Simulation summary

Formula, Space group, Case, Functional, Remark, Result
La2PdAl6, P-3m1, "(10-10) surface plane, d_slab = 10.5 Å", TASK, -, density of states within about 0.2 eV of the Fermi level 0.363 states/eV per atom
MgAuZn2Se4, I-42m, +2.4% (001) biaxial strain, LDA, -, density of states within about 0.2 eV of the Fermi level 0.667 states/eV per atom
Cr7Sn, Pm-3, fixed Cr7Ge cell, LDA, -, density of states within about 0.2 eV of the Fermi level 0.814 states/eV per atom
Ti2Ru, P4/mmm, -, LDA, -, density of states within about 0.2 eV of the Fermi level 0.913 states/eV per atom
Ba2RhPdSn4, Amm2, -3% (100) biaxial strain, r²SCAN, "doubtful: the k-mesh, or the interpolation on it, may be too coarse", density of states within about 0.2 eV of the Fermi level 0.425 states/eV per atom
CaRhP, I41md, "(1 1 0) surface plane, d_slab = 10.2 Å", LDA, -, density of states within about 0.2 eV of the Fermi level 0.423 states/eV per atom
Ti3Co5Al2, P4/mmm, "(110) surface, 6.2 Å film", r2SCAN+rVV10, doubtful, density of states within about 0.2 eV of the Fermi level 0.603 states/eV per atom; spin polarisation near the Fermi level -20.64 %; largest spin moment on one atom 1.371 μB
Lu2WMo, P4mm, fixed Sc2WMo cell, r²SCAN, -, "density of states within about 0.2 eV of the Fermi level 0.660 states/eV per atom; mean Fermi velocity 4.047 10⁵ m/s; Drude plasma energy (mean over directions) 4.208 eV; Drude plasma energy (in the basal plane) 4.497 eV; Drude plasma energy (along c) 3.562 eV; resistivity times mean free path, ρλ (mean over directions) 13.35 10⁻¹⁶ Ω m²"
Cs2NbBr4I2, I4/mmm, on the lattice of Rb2NbBr4I2, PBEsol, -, density of states within about 0.2 eV of the Fermi level 0.981 states/eV per atom
CaCoNiGa2, P42/mmc, -, v2-sregTM, -, density of states within about 0.2 eV of the Fermi level 0.533 states/eV per atom
Ba2IrAu, R3m, -, LDA, -, density of states within about 0.2 eV of the Fermi level 0.722 states/eV per atom; mean Fermi velocity 2.295 10⁵ m/s
LaCu4, I4/mmm, -, HSE06, -, density of states within about 0.2 eV of the Fermi level 0.372 states/eV per atom
Sc3AuAl2, P4/mmm, "(1 1 0) surface plane, d_slab = 7.2 Å", AM05, -, density of states within about 0.2 eV of the Fermi level 0.986 states/eV per atom
PtAuAl2, Fm-3m, -, HSE06, -, density of states within about 0.2 eV of the Fermi level 0.180 states/eV per atom; mean Fermi velocity 14.81 10⁵ m/s
Ta3Sb2, R-3m, -, r²SCAN, -, density of states within about 0.2 eV of the Fermi level 0.548 states/eV per atom
Cd3Mg2Se3Te2, R3m, under 4 GPa, HSE06, -, density of states within about 0.2 eV of the Fermi level 0.086 states/eV per atom